| Formula | Space group | Method | n(E ⊥ c) at 589 nm | Refractive index along the c axis at 589 nm |
|---|---|---|---|---|
| Ta2NdCsO7 | P4/mmm | r²SCAN shifted to the HSE06 gap | 1.98 | 2.03 |